First-principles data

PbNiCo3O8 [C2/m] was studied in r2SCAN+U, where its shear modulus equals 70.3 GPa, its Young's modulus equals 178 GPa, its Poisson ratio equals 0.27, its density equals 6.36 g/cm³, its hydrostatic bulk modulus equals 123 GPa and its universal anisotropy index equals 0.62.

Within vdW-DF-cx, ZrMoTiTe6 (zirconium molybdenum titanium telluride) [R3] is found to have a net moment of 0.12 μB per atom.

Within rev-vdW-DF2, VWRu [P4/nmm] (remark: doubtful: it includes the strain energy of another functional's geometry) is found to have an energy of formation of -0.07 eV per atom.

Within DFT (r2SCAN), Ca2PtO4 [Pbam] (at 600 K) is found to have a lattice thermal conductivity of 7.5 W/(m K), an isotopically pure lattice thermal conductivity of 7.6 W/(m K), a lattice thermal conductivity in 100 nm grains of 5.6 W/(m K), a lattice thermal diffusivity of 2.4 mm²/s, an isochoric heat capacity of 3.09 MJ/(m³ K) and a heat capacity weighted anharmonic linewidth percent of frequency of 2.5.

K3LaO9Te2 [P63/mmc] was studied in hybrid DFT (HSE06), where its calculated least direct gap equals 4.75 eV, its calculated band gap with spin-orbit coupling equals 4.76 eV and its calculated least direct gap with spin-orbit coupling equals 4.76 eV.

Within r2SCAN+U+rVV10 shifted to the HSE06 gap, BrCl2Mn [C2/m] is found to have a calculated onset above band gap of 0.12 eV, an onset of direct absorption at 10 per μm of 2.09 eV, a direct absorption at 589 nm of 10 per μm and an efficiency of an ideal solar cell 0.5 μm thick by direct absorption of 20.9 %.

Within DFT (r2SCAN), Ba2InRuO6 (barium indium ruthenium oxide) [P-3m1] is found to have a mean Bader basin volume (Ba) of 22.6 Å³, a mean Bader basin volume (In) of 10.9 Å³, a mean Bader basin volume (Ru) of 9.6 Å³ and a mean Bader basin volume (O) of 13.0 Å³.

Within HLE17, WSn2O6 (tungsten tin oxide) [P42/mnm] (remark: doubtful) is found to have a reflectance at 589 nm of 22.47 % and an extinction coefficient at 589 nm of 1.193.

Within DFT (r2SCAN), Hg2S2Se2Si [P1] is found to have a volume of 25.0 Å³ per atom.

Within r2SCAN+rVV10, FInO [P21/m] is found to have an energy of formation of -2.31 eV per atom.

Within r2SCAN+rVV10, 1T-TiTe2 [P-3m1] is found to have a mean phonon frequency (Ti) of 179 cm-1 and a mean phonon frequency (Te) of 109 cm-1.

Within DFT (r2SCAN), Rh5SnP (rhodium tin phosphide) [P4/mmm] is found to have a field gradient Vzz (Sn) of -1.32 ×10²¹ V/m², a field gradient's asymmetry (Sn) of 0.00, a field gradient Vzz (P) of 2.19 ×10²¹ V/m² and a field gradient's asymmetry (P) of 0.00.

Sr6Sb3As [P21/c] was studied in r2SCAN+rVV10, where its energy of formation equals -1.22 eV per atom.

Within r2SCAN+rVV10, hexagonal Br3La is found to have a nearest neighbours (La–Br) of 3.10 Å.

Sc2Pt3Si2 (scandium platinum silicide) [Pbam] was studied in r2SCAN + SOC (remark: The undoped crystal's own electrons and holes change the coefficient by 10 μV/K or more up to 10²¹ per cm³ at 300 K, up to 10²¹ at 600 K and up to 10²¹ at 900 K, and the second set's often at heavier doping and lower temperature too. Those values hang on the overlap, and on giving electrons and holes the same relaxation time. HSE06 gives these bands no gap), where its undoped conductivity over relaxation time (a, 300 K) equals 25 ×10¹⁸ per Ω m s, its undoped conductivity over relaxation time (a, 600 K) equals 28 ×10¹⁸ per Ω m s, its undoped conductivity over relaxation time (a, 900 K) equals 31 ×10¹⁸ per Ω m s, its undoped conductivity over relaxation time (b, 300 K) equals 70 ×10¹⁸ per Ω m s, its undoped conductivity over relaxation time (b, 600 K) equals 68 ×10¹⁸ per Ω m s and its undoped conductivity over relaxation time (b, 900 K) equals 65 ×10¹⁸ per Ω m s.

substitutional N on the Si site at the C54-TiSi2(010)/Si(001) interface (1.35×10¹⁴ cm⁻²) was studied in DFT (r2SCAN) (remark: another sort of site lies lower; a nearly equal site gives another shift; the contact is strongly strained; an idealized interface; this method failed its lab check), where its energy relative to the main interface site (as an interstitial, in the interior of Si) equals 2.01 eV, its energy relative to the main interface site (in place of Si, in the interior of Si) equals 2.18 eV, its energy relative to the main interface site (in place of Si, in the seventh atomic layer of Si) equals 2.13 eV, its energy relative to the main interface site (in place of Si, in the third atomic layer of Si) equals 0.67 eV, its energy relative to the main interface site (in place of Si, in the second atomic layer of Si) equals 0.00 eV and its energy relative to the main interface site (in place of Si, in the first atomic layer of Si) equals 0.07 eV.

CuInSeS [I212121] was studied in r2SCAN+rVV10, where its net moment equals 0.00 μB per atom.

Within HSE06+D3, AgSbTe3 [C2/m] is found to have a density of 7.38 g/cm³.

Ag6Ge2O7 [P21] was studied in DFT (r2SCAN), where its electrons per atom (filled shells, Ag 4d) equals 9.8, its band centre from the valence band top (filled shells, Ag 4d) equals -2.68 eV, its electrons per atom (filled shells, Ge 4s) equals 0.5, its band centre from the valence band top (filled shells, Ge 4s) equals -8.24 eV, its electrons per atom (filled shells, Ge 4p) equals 1.0 and its band centre from the valence band top (filled shells, Ge 4p) equals -5.27 eV.

Within r2SCAN+U, La3Al2VO9 (lanthanum aluminum vanadium oxide) [C2/m] is found to have a shear modulus of 117 GPa, a Young's modulus of 294 GPa, a Poisson ratio of 0.26, a density of 6.56 g/cm³, a hydrostatic bulk modulus of 204 GPa and a universal anisotropy index of 0.07.

Within DFT (r2SCAN), Sc2InGaN4 (scandium indium gallium nitride) [Cmmm] ((100) biaxial strain, ε = +2.4%) is found to have a longest distance from Sc to its first shell of neighbours of 2.330 Å and a strain normal to the (100) plane of -0.998 %.

intermetallic Ca2Ni2Ga3 [C2/m] was studied in DFT (r2SCAN), where its width of hyperbolic range equals 0.00 eV and its mean interband ε2 from 800 to 2500 nm equals 29.

Within G0W0+BSE, tetragonal CaTiO3 [I4/mcm] (+1.5% uniaxial strain along [110]) is found to have a binding energy of the lowest direct exciton of 0.487 eV and a refractive index at 589 nm with excitons of 2.357. When unstrained CaTiO3 (perovskite, Pnma) is measured, the refractive index is 2.34 (at 589 nm).

intermetallic Nb6InAl [Pm-3] was studied in DFT (r2SCAN), where its energy of formation equals -0.14 eV per atom.

Zr2Zn2C (zirconium zinc carbide) [R-3m] was studied in DFT (r2SCAN), where its permittivity at 633 nm (ε1) equals -5.8 and its permittivity at 633 nm (ε2) equals 31.

Within hybrid DFT (HSE06), Cd4BeS5 [I-4] is found to have a calculated least direct gap of 2.60 eV and a calculated band gap with spin-orbit coupling of 2.58 eV.

Mg4IrGe (magnesium iridium germanide) [C2/c] was studied in DFT (r2SCAN), where its width of hyperbolic range equals 0.00 eV and its mean interband ε2 from 800 to 2500 nm equals 27.

intermetallic Au2AgIn [I-4m2] was studied in DFT-PBEsol, where its energy of formation equals -0.14 eV per atom.

Within DFT (r2SCAN), intermetallic MgHfZrCu [P4mm] is found to have an elastic constant (C11) of 153 GPa, an elastic constant (C12) of 39.9 GPa, an elastic constant (C13) of 53.1 GPa, an elastic constant (C33) of 132 GPa, an elastic constant (C44) of 62.4 GPa and an elastic constant (C66) of 38.4 GPa.

intermetallic Ta5NbMo4 [P4/mmm] was studied in DFT (r2SCAN), where its colour CIELAB (L*) equals 77, its colour CIELAB (a*) equals 3, its colour CIELAB (b*) equals 1 and its colour CIELAB (C*) equals 3.

H at an interstitial site (H(i)) in Bi4S5Se [C2/m] was studied in a hydrogen-like model (on r2SCAN+rVV10's band mass) (remark: a hydrogen-like estimate), where its defect's deepest level, from the nearer band edge equals 0.00 eV and its defect's donor level, below the conduction-band bottom equals 0.00 eV.

chalcopyrite GaLiTe2 (T/K = 300) was studied in r2SCAN+rVV10, where its median free path (heat carriers) equals 110 nm, its median speed (heat carriers) equals 1.5 km/s and its median lifetime (heat carriers) equals 61 ps.